Calculated properties

According to r2SCAN, Ti3MoGa2C2 (titanium molybdenum gallium carbide) (P3m1, #156) has an E above hull of 24 meV per atom, a cohesive energy of 5.79 eV/atom, a density of states at the Fermi level of 0.24 per eV per atom, a band-structure Sommerfeld coefficient γ_band of 4.56 mJ/(mol K²) and a mass per unit volume of 6.24 g cm⁻³.